Calculated properties

When rhombohedral MgMn4SeTe4 (space group R3m) is calculated with PET-OMat-S+D3(BJ) (machine-learned potential), the unit cell volume (hexagonal axes, 30 atoms) is 890.2 Å³.
When Al2TaC2 (space group Immm) is calculated with PBEsol, the volume of the unit cell is 117.6 Å³ and the number of formula units Z is 2.